Simulation summary

According to DFT (PBEsol), PdYZn (Cmcm) has a unit cell volume of 226.5 Å³ and a number of atoms in the cell of 12.
At the DFT (r2SCAN) level, GeO2 (Cmc21) shows a cell volume (36 atoms) of 746.6 Å³ and a volume per atom of 20.74 Å³.
At the DFT (PBEsol) level, Ca2Mg4S5Te (C2/m) shows a volume of the conventional unit cell of 489.1 Å³ and a number of formula units Z of 2.
According to r2SCAN+rVV10, C10H14LiN5O3 (P-1) has a conventional cell volume of 646.1 Å³ and a number of formula units Z of 2.
According to rev-vdW-DF2, Ta2MoS8 (Pban) has a cell volume V (22 atoms) of 531.7 Å³.
According to DFT (r2SCAN), NiYZr2 (P4mm) has a volume of the conventional unit cell of 87.16 Å³ and a number of atoms in the cell of 4.
At the r2SCANh level, Ag17Al9In9O36Tl (P3m1) shows a unit-cell volume (Z = 1) of 924.5 Å³ and a volume per atom of 12.84 Å³.
According to rev-vdW-DF2, PbSb2Te4 (R-3m) has a cell volume (hexagonal axes, 21 atoms) of 697.6 Å³ and a volume per atom of 33.22 Å³.
At the DFT (r2SCAN) level, Al2BaCu2Mg (P-3m1) shows a unit cell volume of 129.7 Å³ and a number of atoms in the cell of 6.
According to B3LYP, baryte (BaO4S) has a cell volume V (Z = 4) of 365.3 Å³.
According to DFT (PBEsol), Ba2Bi5Sn (I4mm) has a volume of the conventional unit cell of 522.7 Å³ and a number of formula units Z of 2.
According to TPSS, HfZrMoPd (P4mm) has a volume of the conventional unit cell (Z = 1) of 72.62 Å³.
At the PET-OMat-S+D3(BJ) (machine-learned potential) level, ZnCd5Se2Te4 (P3m1) shows a conventional cell volume (Z = 1) of 378.6 Å³ and a volume per atom of 31.55 Å³.
According to DFT (r2SCAN), Al3AsBP3 (Pmm2) has a cell volume V (Z = 1) of 149.9 Å³.
At the vdW-DF-cx level, I2Sr2Te (P-3m1) shows a cell volume (Z = 1) of 206.1 Å³.
At the DFT (r2SCAN) level, C3O8Sc10 (P-1) shows a cell volume V (21 atoms) of 249.9 Å³.
At the AM05 level, CdHgS2 (Cm) shows a conventional cell volume of 407.7 Å³ and a number of formula units Z of 4.
At the MACE-MPA-0 (machine-learned potential) level, δ′-NNb shows a unit cell volume (4 atoms) of 43.48 Å³ and a volume per atom of 10.87 Å³.
According to DFT (r2SCAN), InPdPt2 (P2_1/m) has a unit cell volume of 129.8 Å³, a number of atoms in the cell of 8 and a volume per atom of 16.23 Å³.
At the r2SCAN+rVV10 level, As2O2S (P2_1/c) shows a unit cell volume of 380.0 Å³ and a number of formula units Z of 4.
At the DFT (r2SCAN) level, Al2GeO4F2 (Pnma) shows a unit cell volume of 364.7 Å³ and a number of atoms in the cell of 36.
According to MACE-MPA-0 (machine-learned potential), Mg5SeTe4 (R3m) has a cell volume V (hexagonal axes) of 982.0 Å³, a number of formula units Z of 3 and a volume per atom of 32.73 Å³.
According to DFT (PBEsol), HfO9Pb3Ti2 (Cmmm) has a unit cell volume (Z = 2) of 381.0 Å³.
According to SevenNet-l3i5 (machine-learned potential), CdGaZr6 (Pm-3) has a unit cell volume of 173.0 Å³, a number of formula units Z of 1 and a volume per atom of 21.62 Å³.
According to PBEsol+D3, Sb4SeTe5 (Cm) has a unit-cell volume (20 atoms) of 605.6 Å³ and a volume per atom of 30.28 Å³.
At the DFT (PBEsol) level, Ag2BaSeSiTe3 (Cmm2) shows a cell volume of 939.3 Å³ and a number of formula units Z of 4.
At the DFT (PBE) level, Ir4Pt2ScTa (P4/mmm) shows a cell volume V of 123.2 Å³ and a number of atoms in the cell of 8.
At the DFT (PBE) level, Li2CrO4 (R3) shows a conventional cell volume (hexagonal axes, 21 atoms) of 349.9 Å³ and a volume per atom of 16.66 Å³.
At the DFT (PBE) level, Ag2AlMg (Fm-3m) shows a unit cell volume of 277.1 Å³ and a number of formula units Z of 4.
At the GFN1-xTB (tight binding) level, InPd7 (I4/mmm) shows a cell volume (16 atoms) of 254.1 Å³.
According to optB86b-vdW, LaCu2Sn3 (P6/mmm) has a volume of the unit cell (6 atoms) of 135.8 Å³.
According to DFT (PBE), fcc Al has a unit cell volume of 65.91 Å³ and a number of atoms in the cell of 4.